Crystal & Space group & Theory & Fermi-level density of states g(E_F) in the presence of SOC [per eV per atom] \\
\hline
trigonal AgMn2I6 & P-31m & r²SCAN+U+rVV10 & 0.64 \\